{"formula": "SnSrS2", "sg": "P4/mmm", "xc": "HSE", "calculated minimum vertical gap between the valence and conduction bands [eV]": 0.26, "calculated fundamental gap including spin–orbit effects [eV]": 0.17, "calculated lowest direct energy gap with spin–orbit effects [eV]": 0.17}
{"formula": "Ga3In4As7", "sg": "P1", "case": "neutral V_In (site 3 of 4), 28-atom host supercell", "xc": "r²SCAN", "average outward displacement of the defect's nearest neighbors [Å]": -0.299, "maximum host-atom displacement [Å]": 0.383}
{"formula": "CrGeNbO6", "sg": "P42nm", "xc": "r²SCAN+U", "mean Bader effective charge QB of Cr [e]": 1.93, "mean Bader effective charge QB of Ge [e]": 2.58, "mean Bader effective charge QB of Nb [e]": 2.92, "mean Bader effective charge QB of O [e]": -1.24}
{"formula": "UCr2Na3S6", "sg": "C2/m", "xc": "r²SCAN", "partial DOS of Cr 3d states at EF per eV and Cr atom": 0.17, "partial DOS of U 6d states at EF per eV and U atom": 0.025, "partial DOS of U 5f states at EF per eV and U atom": 0.30, "partial DOS of S 3p states at EF per eV and S atom": 0.040}